* ZrNb2Ge2 [P4/mbm]: r2SCAN meta-GGA real part of the dielectric constant at a wavelength of 633 nm 3.5, imaginary part of the dielectric function at 633 nm 23
* La3Sn2 [P4/mbm]: r2SCAN meta-GGA theoretical VBM–CBM gap 0.00 eV
* SrAu4P2 [R-3m]: DFT (PBEsol) density of states within about 0.2 eV of the Fermi energy 0.223 states/eV per atom, polycrystalline shear modulus in the Voigt-Reuss-Hill approximation 16.32 GPa, Young's modulus (Voigt–Reuss–Hill average) 46.15 GPa, elastic constant C11 140.2 GPa, elastic constant C12 109.2 GPa, elastic constant C13 56.90 GPa
* Mg6PdSn [P4/mmm]: r2SCAN meta-GGA bandwidth of hyperbolic dispersion 0.00 eV, avg. Im ε_inter for λ from 800 to 2500 nm 48
* Ba6Se5 [C2/m]: r2SCAN+rVV10 shortest Ba–Se distance 3.22 Å
* K3NaFeCl6 [C2/m]: r2SCAN+U+rVV10 K 3p orbital occupancy per atom 6.0, occupied K 3p band center relative to the valence band maximum -12.65 eV, Fe 3d orbital occupancy per atom 6.2, occupied Fe 3d band center relative to the valence band maximum -3.42 eV, Cl 3p orbital occupancy per atom 5.7, occupied Cl 3p band center relative to the valence band maximum -2.25 eV
* Mn5Ge3 (10-10) [P63/mcm]/C (110) [Fd-3m]: r2SCAN+rVV10 shortest nearest-neighbor distance across the interface 1.96 Å
* Pb2TeBr2 [R-3m]: optB88-vdW (remark: without LO-TO splitting) top zone-centre optical mode 127 cm-1
* Ta6FeRu [I4/mmm]: r2SCAN+SOC local orbital moment on Fe for spin quantisation along the c axis 0.063 μB, Fe orbital magnetic moment (spin quantization axis along a) 0.072 μB
* Ca3Zr3WN8 [R-3m]: r2SCAN meta-GGA m* of holes parallel to the (001) plane 0.43 m0, mh* along c 2.2 m0
* MoIrCu4 [F-43m]: DFT (PBEsol) (remark: without LO-TO splitting) top zone-centre optical mode 419 cm-1
* PtP2O6 [Pmna], mobile holes (h⁺): r2SCAN+SOC (remark: The holes are so heavy that they may hop rather than move in bands, which the calculation assumes) thermopower at 600 K for a doping level of 1e+18 cm⁻³ 810 μV/K, thermopower at 600 K for a doping level of 1e+19 cm⁻³ 612 μV/K, thermopower at 600 K for a doping level of 1e+20 cm⁻³ 413 μV/K, thermopower at 600 K for a doping level of 1e+21 cm⁻³ 214 μV/K
* CsOs2O6 [Fd-3m]: vdW-DF3-opt2 E_f -1.41 eV/atom
* LaRuPF [P4/nmm]: r2SCAN meta-GGA σ_abs/V for a small spherical nanoparticle in water at λ = 400–700 nm 16 μm²/μm³, σ_abs/V for a small spherical nanoparticle in water at λ = 700–1350 nm 3.8 μm²/μm³
* Al2CO (aluminium monoxycarbide) [R-3m]: r2SCAN meta-GGA second-order elastic constant C11 406 GPa, second-order elastic constant C12 126 GPa, second-order elastic constant C13 84.1 GPa, second-order elastic constant C33 432 GPa, second-order elastic constant C44 117 GPa, second-order elastic constant C14 3.1 GPa
* Ti4InGeC2 [P-6m2]: PET-MAD-S 1.6 (machine-learned potential) polycrystalline shear modulus in the Voigt-Reuss-Hill approximation 94.13 GPa, Young's modulus (Voigt–Reuss–Hill average) 227.2 GPa, elastic constant C11 251.8 GPa, elastic constant C12 70.70 GPa, elastic constant C13 76.10 GPa, elastic constant C33 215.4 GPa
* α-dizirconium oxide phosphate: r2SCAN shifted to the HSE06 gap direct-transition absorption onset at α = 1 × 10⁴ cm⁻¹ 6.32 eV, theoretical optical absorption onset relative to Eg 0.28 eV, direct-transition absorption onset at α = 10 × 10⁴ cm⁻¹ 6.45 eV, α_dir(589 nm) 0.00 per μm, ideal solar conversion efficiency of a 0.5 micron thick PV cell without phonon-assisted absorption 0.0 %
* LaGaO3 (lanthanum gallium oxide) [Imma], n-type carriers: r2SCAN+SOC thermopower at 900 K for a doping level of 1e+18 cm⁻³ -532 μV/K, thermopower at 900 K for a doping level of 1e+19 cm⁻³ -336 μV/K, thermopower at 900 K for a doping level of 1e+20 cm⁻³ -154 μV/K
* SrHN [Cmcm], (001) facet, film 10.8 angstroms in thickness: mBEEF E_vac − E_CBM 1.38 eV
* LaCo3Ge2 [P63/mmc]: r2SCAN meta-GGA R at λ = 450 nm 47 %, R at λ = 550 nm 48 %, R at λ = 633 nm 52 %, R at λ = 650 nm 53 %
* La2Si2O7 (011) [P21/c]/LaScO3 (100) [Pnma]: r2SCAN+rVV10 work of separation W_sep 1.14 J m⁻², shortest nearest-neighbor distance across the interface 2.25 Å, interface dipole -0.74 eV
* Nb3Pt2 [P63/mmc]: PBEsol+DMFT largest long-lived d-shell local moment in the paramagnetic state 0.177 μB, maximum instantaneous local moment of a d shell 1.741 μB, QP mass enhancement 1.139
* Mn2AuN [P63/mmc]: r2SCAN meta-GGA electric field gradient Vzz at Mn -2.13 ×10²¹ V/m², Mn quadrupolar asymmetry parameter ηQ 0.49, magnitude of CQ(Mn) 17.0 MHz, highest-frequency Mn NQR line 4.88 MHz, electric field gradient Vzz at N 0.62 ×10²¹ V/m², N quadrupolar asymmetry parameter ηQ 0.91
* LaAg4In [Cmmm]: PET-OMat-S (machine-learned potential) incompressibility 66 GPa